First-principles data

At the PBEsol level, O6PbRuSrZr (I-4, tetragonal) shows a unit cell volume (20 atoms) of 258.3 Å³.
At the PET-OMat-S (machine-learned potential) level, intermetallic Ni8AgIn3 (P-6m2, hexagonal) shows a conventional cell volume (Z = 1) of 165.7 Å³.
At the r²SCAN level, Ge2H6NaRb (Pm, monoclinic) shows a conventional cell volume of 174.0 Å³ and a number of formula units Z of 1.
According to r²SCAN, cerium monosilicide (Pnma, orthorhombic) has a unit cell volume of 195.6 Å³ and a number of formula units Z of 4.
At the r2SCAN+rVV10 level, F5Li9Ni2O4 (Immm, orthorhombic) shows a volume of the conventional unit cell of 338.4 Å³ and a number of atoms in the cell of 40.
According to r²SCAN, stannite copper cadmium germanium selenide has a unit cell volume (Z = 2) of 369.3 Å³.
According to r²SCAN, Zr2Mo2Si (zirconium molybdenum silicide) (P-1, triclinic) has a unit cell volume (Z = 16) of 1429 Å³ and a volume per atom of 17.86 Å³.
According to HISS, GeK4Se2SnTe2 (Pm, monoclinic) has a conventional cell volume of 379.1 Å³, a number of formula units Z of 1 and a volume per atom of 37.91 Å³.
At the r2SCAN+U level, K3U4O12 (C2/m) shows a volume of the unit cell (38 atoms) of 720.5 Å³.
According to PET-OMAD-S (machine-learned potential), cubic germanium monosulfide (Fm-3m, cubic) has a volume of the conventional unit cell (8 atoms) of 152.3 Å³.
At the PBEsol level, intermetallic Ta2WAl (P4/mmm, tetragonal) shows a unit-cell volume of 66.21 Å³ and a number of formula units Z of 1.
At the r²SCAN level, Ge5F12 (P21/c) shows a volume of the conventional unit cell (34 atoms) of 512.0 Å³.
According to PBEsol, intermetallic Li4Ag2In (C2/m, monoclinic) has a cell volume of 233.2 Å³ and a number of atoms in the cell of 14.
At the MACE-MPA-0 (machine-learned potential) level, intermetallic MgRhCuZn (Pmmm, orthorhombic) shows a volume of the conventional unit cell (Z = 1) of 57.09 Å³ and a volume per atom of 14.27 Å³.
At the Stillinger-Weber (force field) level, CdHgSe2 (cadmium mercury selenide) (Pmn2_1, orthorhombic) shows a unit cell volume of 223.3 Å³, a number of formula units Z of 2 and a volume per atom of 27.91 Å³.
At the r²SCAN level, F3O3Tl3W (R3, rhombohedral) shows a volume of the unit cell (hexagonal axes, Z = 3) of 554.1 Å³.